Computed values

crystal, space group, theory, result
LiZr2PS2, "P63/mmc, hexagonal", r²SCAN, unit cell volume (12 atoms) 221.0 Å³
Sr2Zn2In2CdGa3, "C2, monoclinic", GGA-PBEsol, unit cell volume (Z = 2) 450.9 Å³; volume per atom 22.54 Å³
CoNi6Sn, P-6m2, r²SCAN, unit cell volume 93.12 Å³; number of formula units Z 1
C14H4S12, "P21, monoclinic", HSE06+D3, cell volume 1006 Å³; number of formula units Z 2; volume per atom 16.76 Å³